Calculations on GaAl(H2S)BrCl5·H2O (P1) (gap: G0W0) with the Bethe-Salpeter equation (on r2SCAN's bands) yield an Eb^BSE (lowest singlet exciton) of 2.087 eV, an energy offset ΔE of the lowest optically bright exciton from the lowest singlet state of 810 meV, a splitting between the lowest singlet and the first non-dark singlet of 0.000 meV, a total oscillator strength of the lowest bright exciton of 0.59 per nm³, an oscillator strength of the first bright exciton along its strongest polarization direction of 1.8 per nm³ and an energy of the lowest singlet exciton relative to the lowest triplet of 360.8 meV.
With the Bethe-Salpeter equation (on r2SCAN's bands), we obtain for RbOH·H2O (Cmc2_1) an Eb^BSE (lowest singlet exciton) of 1.270 eV, an energy of the lowest singlet exciton relative to the lowest triplet of 329.1 meV, an oscillator strength of the first bright exciton along its strongest polarization direction of 6.5 per nm³, a total oscillator strength of the lowest bright exciton of 2.18 per nm³, a splitting between the lowest singlet and the first non-dark singlet of 0.000 meV and an energy offset ΔE of the lowest optically bright exciton from the lowest singlet state of 225 meV.